formula & symmetry & case & theory & remark & lowest zone-centre optic mode frequency (negative when imaginary) [cm^-1] \\
\hline
orthorhombic CsAu$_{2}$F$_{3}$ & Immm, no. 71 & - & PBEsol & - & -54.28 \\
orthorhombic Cu$_{2}$SnSiO$_{6}$ & Pmm2, no. 25 & applied [100]–[010] shear of +0.75% & PET-OMat-S (machine-learned potential) & not the ground state & 27.51 \\
WGe5C6 & C222 & at 6 GPa & r²SCAN & - & 140.5 \\
tetragonal Mg$_{2}$PbZnSe$_{4}$ & I-42m, no. 121 & - & LDA & - & 45.23 \\
monoclinic V$_{2}$TaNb$_{2}$C$_{5}$ & C2/m, no. 12 & - & PBEsol & - & 132.3 \\
tetragonal SrPt$_{2}$AlGe & P4/nmm, no. 129 & - & PBEsol & - & 54.06 \\
rhombohedral Ge$_{3}$TeSe$_{8}$ & R-3m, no. 166 & in the Sn$_{3}$TeSe$_{8}$ lattice & r2SCAN+rVV10 & - & 62.40 \\
monoclinic MoTiSiGe$_{3}$ & C2, no. 5 & -2.25% biaxial strain parallel to (010) & r²SCAN & - & 121.7 \\
Al2BiSe & R-3m & - & PET-MAD-S 1.6 (machine-learned potential) & - & 31.73 \\
BaSbO3 & R-3 & - & PBEsol & - & 17.88 \\
Ni3Cu2Ge & Cmmm & - & r²SCAN & - & 133.8 \\
hexagonal VCoGe & P6$_{3}$/mmc, no. 194 & -2.4% biaxial strain parallel to (0001) & PBEsol & - & -87.52 \\
rhombohedral Mg$_{3}$Au$_{3}$Ge & R-3m, no. 166 & - & PBEsol & - & -27.53 \\
Au2GeTe3 & Imm2 & - & PET-OMat-S (machine-learned potential) & - & 21.66 \\
orthorhombic Nb$_{2}$Co & Fmmm, no. 69 & - & PBEsol & - & 123.4 \\
orthorhombic Sn$_{3}$Si$_{2}$Ge & Imm2, no. 44 & (001) in-plane biaxial strain of -1.5%, no out-of-plane cell relaxation & HSE06 & - & 63.31 \\